DFT results

r2SCAN run on In1 Pd4 Si3 Sr2 [#115] finished: states at the Fermi level = 0.51 per eV per atom
r2SCAN run on As1 Au2 Pd8 [#123] finished: states at the Fermi level = 0.65 per eV per atom